Computed values

[PBEsol with spin–orbit coupling] orthorhombic ordered W0.5Mo0.5 [No. 65]: maximum phonon energy = 33 meV
[r2SCAN] Fr2TaPo3O12 [R-3m]: ε_2^inter(0.5 eV) = 0.27, ε_2^inter(0.75 eV) = 2.5, ε_2^inter(1 eV) = 4.1, ε_2^inter(1.25 eV) = 2.1, ε_2^inter(1.5 eV) = 2.8, ε_2^inter(2 eV) = 2.6
[SevenNet-0 (machine-learned potential)] monoclinic SnGeSTe [No. 8] (remark: doubtful: it relaxed to a cell whose proportions differ from the given one's by over 8%): compression modulus = 24 GPa
[r2SCAN] tetragonal YNi4In6 [No. 121]: lightness (L*) = 81, CIELAB a* = -4, CIELAB yellow-blue coordinate b* = 2, C* = 4